Calculated properties

[DFT (r2SCAN)] Ni3Sb2Sr (C2/m): volume of the conventional unit cell (Z = 6) = 669.6 Å³
[GFN1-xTB (tight binding)] SnSiGe2 (R-3m): volume of the conventional unit cell (hexagonal axes, 24 atoms) = 614.6 Å³
[rSCAN] N2NbTa (Pc): volume of the conventional unit cell = 87.34 Å³, number of formula units Z = 2
[r²SCAN+rVV10] Nb3Ru3Te8 (R3): volume of the conventional unit cell (hexagonal axes, 42 atoms) = 1089 Å³